## Cu4CrS4 (space group I-42m, #121)
r2SCAN results
normalized volume derivative of the magnetic moment, (V/M)(dM/dV): 0.78
bulk modulus of elasticity: 81.6 GPa

## Y4BiTe3 (space group Cmmm, #65)
r²SCAN+rVV10 results
imaginary part of the interband dielectric function at 3 eV: 6.6
imaginary part of the interband dielectric function at 5 eV: 9.2

## Li(H2S)(SH) (space group C2/m, #12)
r²SCAN+rVV10 results
electric field gradient Vzz at Li: 0.071 ×10²¹ V/m²
EFG asymmetry parameter η at the Li site: 0.72
absolute value of the nuclear quadrupole coupling constant of lithium: 0.069 MHz
highest Li NQR frequency: 0.037 MHz

## MgTiN2(11-26) surface (space group R-3m, #166), terminated by N over MgTi, from the bulk band edges
r2SCAN results
surface electron affinity (EA): 3.99 eV

## Sc4Co2PdZn (space group R-3m), spins alternating (10-10) planes
r2SCAN results
electronic DOS in a window of about ±0.4 eV centered on the Fermi energy: 0.597 states/eV per atom
maximum site-projected spin moment: 1.307 μB

## CsRb3Zn2H8 (space group P-3m1, #164)
r²SCAN shifted to the HSE06 gap results
ordinary refractive index at 589 nm: 1.69
refractive index along the c axis at 589 nm: 1.73

## rhombohedral Bi (space group R-3m), +2.25% shear strain between [1-100] and [11-20]
WC results
calculated band gap: 0.00 eV
expt.: unstrained Bi (R-3m): smallest direct gap 0.01 eV (semimetal, gap at L point, approximate)

## MgMo2Au3 (space group P4/mmm, #123), in the MgMo2Rh3 lattice
r2SCAN results
calculated band gap: 0.00 eV

## cubic Yb (111) deposited on anti-Ruddlesden-Popper Ca4P2O (001)
r²SCAN+rVV10 results
smallest cross-interface atomic separation: 2.92 Å
dipole potential step across the interface: 0.814 eV

## GaRhO4 (space group P21/c, #14)
r2SCAN results
electric field gradient Vzz at Ga: 5.00 ×10²¹ V/m²
EFG asymmetry parameter η at the Ga site: 0.58
absolute value of the nuclear quadrupole coupling constant of gallium: 20.7 MHz
highest Ga NQR frequency: 10.9 MHz
electric field gradient Vzz at Rh: 16.3 ×10²¹ V/m²
EFG asymmetry parameter η at the Rh site: 0.47

## Sc4SnBiN (space group Cmcm, #63)
r2SCAN results
normalized volume derivative of the magnetic moment, (V/M)(dM/dV): 0.50
bulk modulus of elasticity: 86.0 GPa

## RbGd(SO4)2 (space group P2/c, #13)
r²SCAN shifted to the HSE06 gap results
n (λ = 589 nm, E at 24° to c): 1.56
index of refraction along b at a wavelength of 589 nm: 1.59
n(589 nm) at 18° from the a axis: 1.60

## BaNb(BO3)2 (space group R-3, #148)
r2SCAN results
electric field gradient Vzz at O: 5.56 ×10²¹ V/m²
EFG asymmetry parameter η at the O site: 0.76
absolute value of the nuclear quadrupole coupling constant of oxygen: 3.44 MHz
highest O NQR frequency: 0.947 MHz

## Hg4Te3Se (space group Pmn21, #31)
HSE06 with spin–orbit coupling results
thermoelectric power of the undoped crystal parallel to the c axis at room temperature: -93 μV K⁻¹
thermoelectric power of the undoped crystal parallel to the c axis at 600 K: -96 μV K⁻¹
thermoelectric power of the undoped crystal parallel to the c axis at 900 K: -88 μV K⁻¹

## Ni2Si (space group Fm-3m)
LDA results
electronic DOS in a window of about ±0.2 eV centered on the Fermi energy: 0.663 states/eV per atom
mean Fermi speed: 4.464 10⁵ m/s

## Ag3MnPd3O8 (space group C2/m, #12)
r2SCAN results
K/G: 3.61
longitudinal sound velocity vL: 4.27 km s⁻¹
shear sound velocity: 1.92 km s⁻¹
mean sound velocity vm: 2.17 km s⁻¹
ΘD: 270 K
minimum lattice thermal conductivity: 0.79 W m⁻¹ K⁻¹